{"compound": "K2LiBO3", "space_group": "No. 5", "method": "DFT (r2SCAN)", "calculated electronic band gap E_g in the nonpolar reference state [eV]": 3.61}
{"compound": "Co4NiPt", "space_group": "No. 47", "method": "DFT (r2SCAN)", "plasma energy ħω_p [eV]": 6.28, "√⟨v_F²⟩ [×10⁵ m/s]": 4.38, "ρλ [×10⁻¹⁶ Ω m²]": 7.44, "plasma frequency along the direction where it is lowest [eV]": 5.99, "largest principal plasma frequency [eV]": 6.70, "ρλ along the most favorable axis [×10⁻¹⁶ Ω m²]": 6.22}
{"compound": "TiZn6", "space_group": "No. 166", "method": "PBEsol+DMFT", "maximum long-time d-shell magnetic moment in the paramagnetic phase [μB]": 0.327, "largest instantaneous d-electron local moment [μB]": 1.817, "effective mass enhancement": 1.191}
{"compound": "amorphous Ge35Ga7Se58", "method": "r2SCAN+rVV10", "remark": "a learned potential made the glass", "mass density [g/cc]": 4.54}
{"compound": "Ba2In", "space_group": "No. 139", "method": "DFT (r2SCAN)", "unscreened intraband plasma energy [eV]": 2.30, "position of the lowest plasmon resonance [eV]": 8.25, "Q_LSP (−ε′/ε″) at 633 nm": 0.33, "absorptance averaged over the solar spectrum in the opaque limit [%]": 46, "daylight transmittance of a 10 nm film [%]": 47, "mean imaginary dielectric constant ε₂ due to interband transitions at wavelengths of 800 to 2500 nm": 28}
{"compound": "ordered ZnS0.25Te0.75", "space_group": "No. 156", "method": "DFT (PBEsol)", "elastic constant C33 [GPa]": 109.1, "elastic constant C44 [GPa]": 20.22, "isotropic Poisson ratio (VRH)": 0.308, "isotropic aggregate V_P [km/s]": 4.005, "aggregate shear-wave velocity V_S [km/s]": 2.108, "Θ_D (elastic) [K]": 237.8}
{"compound": "RbK2TbV2O8", "space_group": "No. 164", "system": "(01-11) facet, terminated by a half layer of Rb over KO", "method": "DFT (r2SCAN)", "remark": "4f levels left out", "mean tensile surface stress (τ_11 + τ_22)/2 [N/m]": 0.7}
{"compound": "BaAl4SeS6", "space_group": "No. 1", "system": "dopants far apart", "method": "DFT (PBEsol)", "remark": "doubtful: the reference from which the result counts may be unsound", "defect–defect interaction energy (negative if attractive) [eV]": -0.018}
{"compound": "CsSbF4", "space_group": "No. 55", "system": "Ba at the Cs position (Ba_Cs), 4h site at (0.14, 0.76, 0.5), under the most favorable growth conditions for the defect", "method": "r2SCAN with HSE06 band edges", "formation energy (charge +1, Fermi level at VBM) [eV]": -2.16, "formation energy (charge 0, Fermi level at VBM) [eV]": 2.43, "formation energy (charge -1, Fermi level at VBM) [eV]": 6.58}
{"compound": "FeIr2", "space_group": "No. 15", "system": "neutral interstitial C (C_i), cell size N_atoms = 48", "method": "DFT (r2SCAN)", "electronic density of states near the Fermi level (within about 0.4 eV) [states/eV per atom]": 0.948, "total spin moment m_s of the cell [μB]": 0.002, "highest spin moment of any atom [μB]": 3.180}
{"compound": "V4O3F9", "space_group": "P1", "method": "r2SCAN+U shifted to the HSE06 gap", "threshold energy for direct absorption of 1 per micrometer [eV]": 3.02, "calculated absorption threshold measured from the band-gap energy [eV]": 0.19, "threshold energy for direct absorption of 10 per micrometer [eV]": 3.10, "direct-transition absorption coefficient α(589 nm) [per μm]": 0.00, "limiting efficiency of a 0.5-micrometre-thick solar cell based on the direct absorption spectrum [%]": 3.9}
{"compound": "MgCuAs", "space_group": "No. 129", "method": "the relaxation of a second structure type (r2SCAN)", "DFT band gap in the half-Heusler structure [eV]": 0.00}
{"compound": "TlSc3(BO3)4", "space_group": "No. 155", "method": "DFT (r2SCAN)", "average self-force constant of Tl [N/m]": 134, "average self-force constant of Sc [N/m]": 262, "average self-force constant of B [N/m]": 607, "average self-force constant of O [N/m]": 324}
{"compound": "MnFe5CoNi", "space_group": "No. 71", "system": "neutral antisite Ni on the Co sublattice (Ni_Co), 32-atom supercell, elemental reference states", "method": "optPBE-vdW", "remark": "doubtful: it includes the strain energy of another functional's geometry", "formation energy [eV]": 0.3}
{"compound": "MgGa3", "space_group": "Pm-3m", "system": "(111) surface, 7.2 Å film", "method": "r2SCAN+SOC", "remark": "doubtful: the k-mesh, or the interpolation on it, may be too coarse", "electronic density of states near the Fermi level (within about 0.2 eV) [states/eV per atom]": 0.478}
{"compound": "CsCeHg2Br8", "space_group": "No. 2", "method": "r2SCAN+rVV10", "hull distance [meV per atom]": 64, "cohesive energy [eV atom⁻¹]": 2.83, "ρ [g/cc]": 5.03, "formation enthalpy with spin-orbit coupling [eV atom⁻¹]": -1.291}
{"compound": "GaAlAsP", "space_group": "No. 160", "method": "DFT (r2SCAN)", "ΔE(VB1–VB2) [eV]": 0.00}
{"compound": "Ca3Co2O6", "space_group": "No. 15", "method": "r2SCAN+U", "valence-band separation E_v1 − E_v2 within the VBM spin channel [eV]": 0.00}
{"compound": "CuAlGeS4", "space_group": "I-4", "method": "r2SCAN with the gap of HSE06, with independent particles", "n_max at 1550 nm": 2.43}
{"compound": "Co4Al", "space_group": "No. 87", "method": "DFT (r2SCAN)", "electron occupation of the 3d subshell per cobalt atom": 7.8, "band center ε_3d − E_F of occupied Co states [eV]": -2.70, "electron occupation of the 3p subshell per aluminum atom": 2.7, "band center ε_3p − E_F of occupied Al states [eV]": -4.23}
{"compound": "La11AgAl6B60", "space_group": "No. 123", "system": "element: Al", "method": "DFT (r2SCAN)", "γ (most stable face and termination) [J/m2]": 1.08, "Φ (lowest-energy face, lowest-energy termination) [eV]": 4.37, "top-view Al coverage of the most stable facet [%]": 75}
{"compound": "Zn3BeS4", "space_group": "No. 160", "method": "DFT (r2SCAN)", "formation energy per atom [eV atom⁻¹]": -1.0}
{"compound": "CaAgTeF", "space_group": "P4/nmm", "method": "DFT (r2SCAN)", "ΔE(VB1–VB2) [eV]": 0.00}
{"compound": "Ba2Rh2Zn3", "space_group": "No. 12", "method": "DFT (r2SCAN)", "Rh–Zn nearest-neighbor distance [angstrom]": 2.58, "Ba–Rh nearest-neighbor distance [angstrom]": 3.08}